First-principles data

When C3A in I4/mmm is calculated with r2SCAN meta-GGA, the electron effective mass for density of states calculations is 0.79 m_0, the hole DOS mass is 2.17 m_0, the minimum energy separation to the next conduction band for states near the CBM is 1.04 eV, the electron effective mass in the lightest direction is 0.62 m_0, the m*_e along the heaviest axis is 1.43 m_0 and the energy separation between the CBM and the opposite-spin conduction band edge is 0.00 eV.
When ZnCd4S5 in R3m is calculated with r2SCAN+rVV10, without spin-orbit coupling, at 300 K, the electron effective mass for density of states calculations is 0.16 m_0 and the hole DOS mass is 1.85 m_0.
We ran r2SCAN meta-GGA on CaGe4O9 in P321 and found that its electron effective mass for density of states calculations is 0.39 m_0, its hole DOS mass is 10.48 m_0, its minimum energy separation to the next conduction band for states near the CBM is 1.69 eV, its electron effective mass in the lightest direction is 0.37 m_0, its m*_e along the heaviest axis is 0.41 m_0 and its energy separation between the CBM and the opposite-spin conduction band edge is 0.00 eV.